C26H32N4O8Zn in P-1, p-type carriers by HSE06 + spin-orbit coupling (remark: The holes are so heavy that they may hop rather than move in bands, which the calculation assumes) -> 600 K Seebeck coefficient when doped to 1e+18 carriers per cubic centimeter 698 μV K⁻¹, 600 K Seebeck coefficient when doped to 1e+19 carriers per cubic centimeter 499 μV K⁻¹, 600 K Seebeck coefficient when doped to 1e+20 carriers per cubic centimeter 298 μV K⁻¹, 600 K Seebeck coefficient when doped to 1e+21 carriers per cubic centimeter 71 μV K⁻¹
CaSn4Se5 in Immm, electrons by r2SCAN + spin-orbit coupling (remark: The undoped crystal's own electrons and holes change the coefficient by 10 μV/K or more up to 10¹⁸ per cm³ at 300 K, up to 10¹⁹ at 600 K and up to 10²⁰ at 900 K, and the second set's often at heavier doping and lower temperature too. Those values, of which some even have their sign reversed, hang on the gap, and on giving electrons and holes the same relaxation time. r2SCAN usually makes a gap too narrow. HSE06 gives these bands a gap of 0.23 eV) -> 600 K Seebeck coefficient when doped to 1e+18 carriers per cubic centimeter 17 μV K⁻¹, 600 K Seebeck coefficient when doped to 1e+19 carriers per cubic centimeter -188 μV K⁻¹, 600 K Seebeck coefficient when doped to 1e+20 carriers per cubic centimeter -156 μV K⁻¹, 600 K Seebeck coefficient when doped to 1e+21 carriers per cubic centimeter -64 μV K⁻¹
SrLaTa2O3N3 in P1, p-type carriers by HSE06 + spin-orbit coupling -> 600 K Seebeck coefficient when doped to 1e+18 carriers per cubic centimeter 694 μV K⁻¹, 600 K Seebeck coefficient when doped to 1e+19 carriers per cubic centimeter 496 μV K⁻¹, 600 K Seebeck coefficient when doped to 1e+20 carriers per cubic centimeter 299 μV K⁻¹, 600 K Seebeck coefficient when doped to 1e+21 carriers per cubic centimeter 116 μV K⁻¹
tetragonal silver monoxide, conduction-band electrons by r2SCAN + spin-orbit coupling (remark: The undoped crystal's own electrons and holes change the coefficient by 10 μV/K or more up to 10¹⁹ per cm³ at 300 K, up to 10²⁰ at 600 K and up to 10²¹ at 900 K, and the second set's often at heavier doping and lower temperature too. Those values hang on the gap, and on giving electrons and holes the same relaxation time. r2SCAN usually makes a gap too narrow. HSE06 gives these bands a gap of 0.89 eV) -> 600 K Seebeck coefficient when doped to 1e+18 carriers per cubic centimeter -54 μV K⁻¹, 600 K Seebeck coefficient when doped to 1e+19 carriers per cubic centimeter -81 μV K⁻¹, 600 K Seebeck coefficient when doped to 1e+20 carriers per cubic centimeter -224 μV K⁻¹, 600 K Seebeck coefficient when doped to 1e+21 carriers per cubic centimeter -124 μV K⁻¹
stibnite antimony(III) sulfide, conduction-band electrons by HSE06 + spin-orbit coupling -> 600 K Seebeck coefficient when doped to 1e+18 carriers per cubic centimeter -601 μV K⁻¹, 600 K Seebeck coefficient when doped to 1e+19 carriers per cubic centimeter -403 μV K⁻¹, 600 K Seebeck coefficient when doped to 1e+20 carriers per cubic centimeter -208 μV K⁻¹, 600 K Seebeck coefficient when doped to 1e+21 carriers per cubic centimeter -44 μV K⁻¹
Cs2LiAsO4 in Cmc2_1, conduction-band electrons by r2SCAN + spin-orbit coupling -> 600 K Seebeck coefficient when doped to 1e+18 carriers per cubic centimeter -479 μV K⁻¹, 600 K Seebeck coefficient when doped to 1e+19 carriers per cubic centimeter -284 μV K⁻¹, 600 K Seebeck coefficient when doped to 1e+20 carriers per cubic centimeter -114 μV K⁻¹
Ba3In2O5F2 in I4/mmm, p-type carriers by r2SCAN + spin-orbit coupling -> 600 K Seebeck coefficient when doped to 1e+18 carriers per cubic centimeter 629 μV K⁻¹, 600 K Seebeck coefficient when doped to 1e+19 carriers per cubic centimeter 431 μV K⁻¹, 600 K Seebeck coefficient when doped to 1e+20 carriers per cubic centimeter 233 μV K⁻¹, 600 K Seebeck coefficient when doped to 1e+21 carriers per cubic centimeter 56 μV K⁻¹
lanthanum tritelluride in Cmcm, conduction-band electrons by r2SCAN + spin-orbit coupling (remark: The undoped crystal's own electrons and holes change the coefficient by 10 μV/K or more up to 10²¹ per cm³ at 300 K, up to 10²¹ at 600 K and up to 10²¹ at 900 K, and the second set's often at heavier doping and lower temperature too. Those values hang on the overlap, and on giving electrons and holes the same relaxation time. r2SCAN can close a real gap. HSE06 gives these bands no gap) -> 600 K Seebeck coefficient when doped to 1e+18 carriers per cubic centimeter -4 μV K⁻¹, 600 K Seebeck coefficient when doped to 1e+19 carriers per cubic centimeter -4 μV K⁻¹, 600 K Seebeck coefficient when doped to 1e+20 carriers per cubic centimeter -4 μV K⁻¹
Bi2Cu2O2SeS in P4mm, p-type carriers by HSE06 + spin-orbit coupling -> 600 K Seebeck coefficient when doped to 1e+18 carriers per cubic centimeter 714 μV K⁻¹, 600 K Seebeck coefficient when doped to 1e+19 carriers per cubic centimeter 520 μV K⁻¹, 600 K Seebeck coefficient when doped to 1e+20 carriers per cubic centimeter 326 μV K⁻¹, 600 K Seebeck coefficient when doped to 1e+21 carriers per cubic centimeter 154 μV K⁻¹
BaMg2(AsO4)2 in R-3, conduction-band electrons by r2SCAN + spin-orbit coupling -> 600 K Seebeck coefficient when doped to 1e+18 carriers per cubic centimeter -482 μV K⁻¹, 600 K Seebeck coefficient when doped to 1e+19 carriers per cubic centimeter -287 μV K⁻¹, 600 K Seebeck coefficient when doped to 1e+20 carriers per cubic centimeter -116 μV K⁻¹
CaTiGeO5 in C2/c, electrons by HSE06 + spin-orbit coupling -> 600 K Seebeck coefficient when doped to 1e+18 carriers per cubic centimeter -638 μV K⁻¹, 600 K Seebeck coefficient when doped to 1e+19 carriers per cubic centimeter -441 μV K⁻¹, 600 K Seebeck coefficient when doped to 1e+20 carriers per cubic centimeter -254 μV K⁻¹, 600 K Seebeck coefficient when doped to 1e+21 carriers per cubic centimeter -126 μV K⁻¹
In2SnO5 in Cmcm, conduction-band electrons by HSE06 + spin-orbit coupling -> 600 K Seebeck coefficient when doped to 1e+18 carriers per cubic centimeter -403 μV K⁻¹, 600 K Seebeck coefficient when doped to 1e+19 carriers per cubic centimeter -213 μV K⁻¹, 600 K Seebeck coefficient when doped to 1e+20 carriers per cubic centimeter -69 μV K⁻¹
PrPt2 in Fd-3m, holes by r2SCAN + spin-orbit coupling (remark: The undoped crystal's own electrons and holes change the coefficient by 10 μV/K or more up to 10²¹ per cm³ at 300 K, up to 10²¹ at 600 K and up to 10²¹ at 900 K, and the second set's often at heavier doping and lower temperature too. Those values hang on the overlap, and on giving electrons and holes the same relaxation time) -> 600 K Seebeck coefficient when doped to 1e+18 carriers per cubic centimeter 33 μV K⁻¹, 600 K Seebeck coefficient when doped to 1e+19 carriers per cubic centimeter 33 μV K⁻¹, 600 K Seebeck coefficient when doped to 1e+20 carriers per cubic centimeter 33 μV K⁻¹, 600 K Seebeck coefficient when doped to 1e+21 carriers per cubic centimeter 31 μV K⁻¹
γ-InSe in R3m, holes by r2SCAN + spin-orbit coupling (remark: The undoped crystal's own electrons and holes change the coefficient by 10 μV/K or more up to 10¹⁸ per cm³ at 900 K, and the second set's often at heavier doping and lower temperature too. Those values hang on the gap, and on giving electrons and holes the same relaxation time. r2SCAN usually makes a gap too narrow. HSE06 gives these bands a gap of 1.13 eV) -> 600 K Seebeck coefficient when doped to 1e+18 carriers per cubic centimeter 513 μV K⁻¹, 600 K Seebeck coefficient when doped to 1e+19 carriers per cubic centimeter 317 μV K⁻¹, 600 K Seebeck coefficient when doped to 1e+20 carriers per cubic centimeter 141 μV K⁻¹, 600 K Seebeck coefficient when doped to 1e+21 carriers per cubic centimeter 40 μV K⁻¹
CaAgAsO4 in Cmcm, p-type carriers by HSE06 + spin-orbit coupling -> 600 K Seebeck coefficient when doped to 1e+18 carriers per cubic centimeter 765 μV K⁻¹, 600 K Seebeck coefficient when doped to 1e+19 carriers per cubic centimeter 567 μV K⁻¹, 600 K Seebeck coefficient when doped to 1e+20 carriers per cubic centimeter 370 μV K⁻¹, 600 K Seebeck coefficient when doped to 1e+21 carriers per cubic centimeter 181 μV K⁻¹
Ba2Zr7O16 in R-3, electrons by HSE06 + spin-orbit coupling -> 600 K Seebeck coefficient when doped to 1e+18 carriers per cubic centimeter -716 μV K⁻¹, 600 K Seebeck coefficient when doped to 1e+19 carriers per cubic centimeter -518 μV K⁻¹, 600 K Seebeck coefficient when doped to 1e+20 carriers per cubic centimeter -319 μV K⁻¹, 600 K Seebeck coefficient when doped to 1e+21 carriers per cubic centimeter -119 μV K⁻¹